Computed values

intermetallic Hf$_{4}$Mn$_{2}$FeCo$_{5}$ (C2/m) | DFT (r2SCAN) (remark: doubtful) | formation energy referenced to the R$\bar{3}$m phases of Hf$_{2}$MnCo$_{3}$ and Hf$_{2}$MnFe$_{3}$ -8.244 meV per atom